DFT results

With PBEsol+DMFT, we obtain for the (110) face of tetragonal Zr₅RuFe₄ in P4/mmm, no. 123 (4.5 Å film) a γ of 64.69 mJ/(mol K²).
With r2SCAN+U, we obtain for triclinic MgMnF₅ in P-1, no. 2 a 50 K vibrational entropy of 10.5 J/(mol K), a 100 K vibrational entropy of 39.9 J/(mol K), a 200 K vibrational entropy of 104.3 J/(mol K), a 298 K vibrational entropy of 156.8 J/(mol K), a 600 K vibrational entropy of 266.0 J/(mol K) and a 1000 K vibrational entropy of 352.1 J/(mol K).
Calculations on rhombohedral TlAcI in R-3m, no. 166 with r2SCAN+rVV10 yield a constant-volume heat capacity at 50 K of 50.4 J/(mol K), a constant-volume heat capacity at 100 K of 66.9 J/(mol K), a constant-volume heat capacity at 200 K of 72.6 J/(mol K), a constant-volume heat capacity at 298 K of 73.8 J/(mol K), a constant-volume heat capacity at 600 K of 74.7 J/(mol K) and a constant-volume heat capacity at 1000 K of 74.7 J/(mol K).
With r2SCAN meta-GGA, we obtain for rhombohedral KLuO₂ in R-3m, no. 166 a 50 K vibrational entropy of 7.6 J/(mol K), a 100 K vibrational entropy of 28.0 J/(mol K), a 200 K vibrational entropy of 68.4 J/(mol K), a 298 K vibrational entropy of 100.4 J/(mol K), a 600 K vibrational entropy of 164.4 J/(mol K) and a 1000 K vibrational entropy of 214.0 J/(mol K).
With r2SCAN meta-GGA, we obtain for trigonal Rb₃LiZn₂F₉ in P-3m1, no. 164 a ΔE_hull of 3 meV/atom, a crystal binding energy relative to isolated atoms of 3.70 eV atom⁻¹, a total DOS at the Fermi energy of 0.20 per eV per atom, a bare linear specific-heat coefficient γb of 7.2 mJ/(mol K²) and a ρ_calc of 4.59 g/cc.
Calculations on V15Rh in Pm-3m with r2SCAN meta-GGA yield a ΔE_hull of 0.0 meV/atom, a crystal binding energy relative to isolated atoms of 4.83 eV atom⁻¹, a total DOS at the Fermi energy of 1.35 per eV per atom, a bare linear specific-heat coefficient γb of 50.9 mJ/(mol K²) and a ρ_calc of 6.78 g/cc.
Calculations on monoclinic ScZnSb₂ in Cm, no. 8 with r2SCAN meta-GGA yield a ΔE_hull of 160 meV/atom, a crystal binding energy relative to isolated atoms of 3.08 eV atom⁻¹, a total DOS at the Fermi energy of 0.41 per eV per atom, a bare linear specific-heat coefficient γb of 3.88 mJ/(mol K²), a ρ_calc of 6.51 g/cc and a formation energy per atom including spin-orbit coupling of -0.438 eV atom⁻¹.
With PBEsol+DMFT, we obtain for the (110) face of L21 TiCo₂Si (4.0 Å film) a γ of 12.100 mJ/(mol K²).
Calculations on Cr2SnSe5 in Cmc21 with PET-OMat, harmonic, at constant volume, on a structure that the potential relaxed and DFT didn't yield a harmonic phonon heat capacity at 298 K calculated with a machine-learned potential of 190.4 J/(mol K).
With r2SCAN+rVV10, we obtain for SnS2 in R-3m a 50 K vibrational entropy of 9.9 J/(mol K), a 100 K vibrational entropy of 27.6 J/(mol K), a 200 K vibrational entropy of 62.4 J/(mol K), a 298 K vibrational entropy of 88.2 J/(mol K), a 600 K vibrational entropy of 137.7 J/(mol K) and a 1000 K vibrational entropy of 175.5 J/(mol K). Measurements on SnS2 (trigonal, P-3m1) find a standard entropy of 87 J/(mol K).
With r2SCAN meta-GGA, we obtain for orthorhombic Sr₃Pd₆Sb₅ in Pmmn, no. 59 a ΔE_hull of 10 meV/atom, a crystal binding energy relative to isolated atoms of 3.88 eV atom⁻¹, a total DOS at the Fermi energy of 0.40 per eV per atom, a bare linear specific-heat coefficient γb of 13.3 mJ/(mol K²), a ρ_calc of 7.75 g/cc and a formation energy per atom including spin-orbit coupling of -0.827 eV atom⁻¹.
With r2SCAN+rVV10, we obtain for tetragonal Cu₂InGaTe₄ in I-42m, no. 121 a 50 K vibrational entropy of 56.0 J/(mol K), a 100 K vibrational entropy of 138.4 J/(mol K), a 200 K vibrational entropy of 256.0 J/(mol K), a 298 K vibrational entropy of 331.2 J/(mol K), a 600 K vibrational entropy of 468.0 J/(mol K) and a 1000 K vibrational entropy of 569.6 J/(mol K).
Calculations on Li2USeS2 in C2/m with r2SCAN meta-GGA yield a ΔE_hull of 0.0 meV/atom, a crystal binding energy relative to isolated atoms of 4.48 eV atom⁻¹, a total DOS at the Fermi energy of 0.11 per eV per atom, a bare linear specific-heat coefficient γb of 1.56 mJ/(mol K²), a ρ_calc of 5.17 g/cc and a formation energy per atom including spin-orbit coupling of -1.642 eV atom⁻¹.
Calculations on tetragonal V₅RuSi₂ in P-4m2, no. 115 with r2SCAN meta-GGA yield a ΔE_hull of 0.0 meV/atom, a crystal binding energy relative to isolated atoms of 5.51 eV atom⁻¹, a total DOS at the Fermi energy of 0.48 per eV per atom, a bare linear specific-heat coefficient γb of 9.12 mJ/(mol K²) and a ρ_calc of 6.74 g/cc.
Calculations on tetragonal Zr₂RuPdBi₂ in I-42d, no. 122 with r2SCAN meta-GGA yield a 50 K vibrational entropy of 24.0 J/(mol K), a 100 K vibrational entropy of 79.2 J/(mol K), a 200 K vibrational entropy of 164.4 J/(mol K), a 298 K vibrational entropy of 220.2 J/(mol K), a 600 K vibrational entropy of 322.8 J/(mol K) and a 1000 K vibrational entropy of 398.4 J/(mol K).
Calculations on orthorhombic TiMn₂Pt₃ in Cmmm, no. 65 with r2SCAN meta-GGA yield a ΔE_hull of 20 meV/atom, a crystal binding energy relative to isolated atoms of 5.52 eV atom⁻¹, a total DOS at the Fermi energy of 0.47 per eV per atom, a bare linear specific-heat coefficient γb of 6.60 mJ/(mol K²), a ρ_calc of 13.75 g/cc and a formation energy per atom including spin-orbit coupling of -0.804 eV atom⁻¹.
With r2SCAN meta-GGA, we obtain for MoPt7 in I4/mmm a ΔE_hull of 49 meV/atom, a crystal binding energy relative to isolated atoms of 5.83 eV atom⁻¹, a total DOS at the Fermi energy of 1.17 per eV per atom, a bare linear specific-heat coefficient γb of 22.08 mJ/(mol K²), a ρ_calc of 19.85 g/cc and a formation energy per atom including spin-orbit coupling of -0.151 eV atom⁻¹.
Calculations on tetragonal Sc₂Au₆Zn in P4₂/mnm, no. 136 with r2SCAN meta-GGA yield a ΔE_hull of 43 meV/atom, a crystal binding energy relative to isolated atoms of 3.95 eV atom⁻¹, a total DOS at the Fermi energy of 0.36 per eV per atom, a bare linear specific-heat coefficient γb of 7.65 mJ/(mol K²), a ρ_calc of 14 g/cc and a formation energy per atom including spin-orbit coupling of -0.620 eV atom⁻¹.
Calculations on cubic Laves phase YNi₂ with r2SCAN meta-GGA yield a 50 K vibrational entropy of 8.4 J/(mol K), a 100 K vibrational entropy of 32.1 J/(mol K), a 200 K vibrational entropy of 72.9 J/(mol K), a 298 K vibrational entropy of 100.5 J/(mol K), a 600 K vibrational entropy of 151.2 J/(mol K) and a 1000 K vibrational entropy of 189.0 J/(mol K).
With r2SCAN meta-GGA, we obtain for monoclinic Ba₅Pb₃Cl in C2/m, no. 12 a ΔE_hull of 8 meV/atom, a crystal binding energy relative to isolated atoms of 3.34 eV atom⁻¹, a total DOS at the Fermi energy of 0.11 per eV per atom, a bare linear specific-heat coefficient γb of 2.43 mJ/(mol K²), a ρ_calc of 6.10 g/cc and a formation energy per atom including spin-orbit coupling of -1.146 eV atom⁻¹.
With r2SCAN meta-GGA, we obtain for cubic YbPd₃B in Pm-3m, no. 221 a ΔE_hull of 148 meV/atom, a crystal binding energy relative to isolated atoms of 4.71 eV atom⁻¹, a total DOS at the Fermi energy of 1.55 per eV per atom, a bare linear specific-heat coefficient γb of 18.30 mJ/(mol K²), a ρ_calc of 10.7 g/cc and a formation energy per atom including spin-orbit coupling of -0.616 eV atom⁻¹.
With a learned potential, harmonic, at constant volume, without any electrons' part, on a structure that the potential relaxed and DFT didn't, we obtain for trigonal HfTa₄WN₆ in P3, no. 143 a harmonic phonon heat capacity at 298 K calculated with a machine-learned potential of 216 J/(mol K).
Calculations on tetragonal Ca₅Pt₂Sb in I4/mcm, no. 140 with r2SCAN meta-GGA yield a ΔE_hull of 12 meV/atom, a crystal binding energy relative to isolated atoms of 4.01 eV atom⁻¹, a total DOS at the Fermi energy of 0.55 per eV per atom, a bare linear specific-heat coefficient γb of 10.32 mJ/(mol K²), a ρ_calc of 5.37 g/cc and a formation energy per atom including spin-orbit coupling of -0.947 eV atom⁻¹.
Calculations on monoclinic Na₂MnScTe₄ in P2/m, no. 10 with r2SCAN+rVV10 yield a ΔE_hull of 30 meV/atom, a crystal binding energy relative to isolated atoms of 3.54 eV atom⁻¹, a total DOS at the Fermi energy of 0.27 per eV per atom, a bare linear specific-heat coefficient γb of 5.04 mJ/(mol K²), a ρ_calc of 4.93 g/cc and a formation energy per atom including spin-orbit coupling of -1.039 eV atom⁻¹.
With r2SCAN meta-GGA, we obtain for tetragonal Y₂Ni₄Ge₃Sb in P-4m2, no. 115 a ΔE_hull of 76 meV/atom, a crystal binding energy relative to isolated atoms of 4.75 eV atom⁻¹, a total DOS at the Fermi energy of 0.49 per eV per atom, a bare linear specific-heat coefficient γb of 11.6 mJ/(mol K²), a ρ_calc of 7.51 g/cc and a formation energy per atom including spin-orbit coupling of -0.644 eV atom⁻¹.
Calculations on cubic Cu₇Co in Fm-3m, no. 225 with PBEsol+DMFT (remark: not the ground state) yield a γ of 48.472 mJ/(mol K²).
Calculations on tetragonal V₆Mn₄CoPd in I4/mmm, no. 139 with PBEsol+DMFT yield a γ of 77.08 mJ/(mol K²).
Calculations on hexagonal Ti₅Sb₃S in P6₃/mcm, no. 193 with r2SCAN meta-GGA yield a ΔE_hull of 49 meV/atom, a crystal binding energy relative to isolated atoms of 4.57 eV atom⁻¹, a total DOS at the Fermi energy of 0.65 per eV per atom, a bare linear specific-heat coefficient γb of 13.77 mJ/(mol K²), a ρ_calc of 6.59 g/cc and a formation energy per atom including spin-orbit coupling of -0.785 eV atom⁻¹.
Calculations on Sc2Ir3Si in R-3m with r2SCAN meta-GGA yield a ΔE_hull of 29 meV/atom, a crystal binding energy relative to isolated atoms of 6.73 eV atom⁻¹, a total DOS at the Fermi energy of 0.55 per eV per atom, a bare linear specific-heat coefficient γb of 7.80 mJ/(mol K²), a ρ_calc of 12.08 g/cc and a formation energy per atom including spin-orbit coupling of -1.041 eV atom⁻¹.
Calculations on orthorhombic PbBrCl in Pnma, no. 62 with r2SCAN+rVV10 yield a 50 K vibrational entropy of 31.5 J/(mol K), a 100 K vibrational entropy of 67.8 J/(mol K), a 200 K vibrational entropy of 114.0 J/(mol K), a 298 K vibrational entropy of 142.8 J/(mol K), a 600 K vibrational entropy of 194.4 J/(mol K) and a 1000 K vibrational entropy of 232.5 J/(mol K).
With r2SCAN meta-GGA, we obtain for orthorhombic Sc₃Mg₃In₂ in Amm2, no. 38 a ΔE_hull of 84 meV/atom, a crystal binding energy relative to isolated atoms of 3.00 eV atom⁻¹, a total DOS at the Fermi energy of 0.44 per eV per atom, a bare linear specific-heat coefficient γb of 8.32 mJ/(mol K²) and a ρ_calc of 4.03 g/cc.
Calculations on orthorhombic Mo₃AlB₄ in Pmmm, no. 47 with r2SCAN meta-GGA yield a ΔE_hull of 38 meV/atom, a crystal binding energy relative to isolated atoms of 6.10 eV atom⁻¹, a total DOS at the Fermi energy of 0.33 per eV per atom, a bare linear specific-heat coefficient γb of 6.16 mJ/(mol K²) and a ρ_calc of 7.32 g/cc.